Simulation summary

At the HISS level, a Li atom occupying an Au lattice site (Li_Au) in A15 V₃Au (1 out of 8) shows a density of electronic states g(E) within roughly 0.4 eV on either side of the Fermi level of 0.608 states/eV per atom. At the LAK level, Co₂HfSi₂ in I4/mmm shows a density of electronic states g(E) within roughly 0.4 eV on either side of the Fermi level of 0.425 states/eV per atom. At the MS-PBEl level, LiSr₂Fe₂N₃ in C2/c shows a density of electronic states g(E) within roughly 0.4 eV on either side of the Fermi level of 0.134 states/eV per atom and a highest spin magnetic moment among all atomic sites of 2.247 μ_B. According to r2SCAN+D3(BJ)-ATM, Ba4Sr4Ca5 in I4/m has a density of electronic states g(E) within roughly 0.4 eV on either side of the Fermi level of 1.392 states/eV per atom. At the r²SCAN level, a neutral missing Ta atom (v_Ta) (site 1 of 2) in Ta₂WMoSe₈ in P1 (24-atom supercell) shows a density of electronic states g(E) within roughly 0.4 eV on either side of the Fermi level of 0.365 states/eV per atom. According to GAM, a neutral Mg-on-Cd antisite in MgCdTe2 in C2/m (48-atom cell) (remark: doubtful: the average over energy may be far from the value at the Fermi level itself, and can even change the other way) has a density of electronic states g(E) within roughly 0.4 eV on either side of the Fermi level of 0.336 states/eV per atom. According to GGA-PBEsol, PuIn₂ in Cmmm (remark: not the ground state) has a density of electronic states g(E) within roughly 0.4 eV on either side of the Fermi level of 2.474 states/eV per atom and a highest spin magnetic moment among all atomic sites of 5.194 μ_B. At the r²SCAN level, La₄Pd₂Zn₃Ag₃ in Fmm2 shows a density of electronic states g(E) within roughly 0.4 eV on either side of the Fermi level of 0.680 states/eV per atom. According to r²SCAN, neutral interstitial Sr (Srᵢ) in SrPd₂In in R3̄m (32-atom supercell) has a density of electronic states g(E) within roughly 0.4 eV on either side of the Fermi level of 0.450 states/eV per atom. At the GGA-PBEsol level, a neutral missing Rh atom (v_Rh) (site 1 of 3) in Sr₂Rh₄Sn₃Sb in P4̄m2 (30-atom supercell) shows a density of electronic states g(E) within roughly 0.4 eV on either side of the Fermi level of 0.546 states/eV per atom. According to GGA-PBEsol, NbFe₂Pd in P4/mmm has a density of electronic states g(E) within roughly 0.4 eV on either side of the Fermi level of 0.833 states/eV per atom, a DOS spin polarization near E_F of -61.68 % and a highest spin magnetic moment among all atomic sites of 1.743 μ_B. At the BEEF-vdW level, Ge4SSe6Te in P3m1 (on the lattice of Pt4SSe6Te) shows a density of electronic states g(E) within roughly 0.4 eV on either side of the Fermi level of 0.450 states/eV per atom.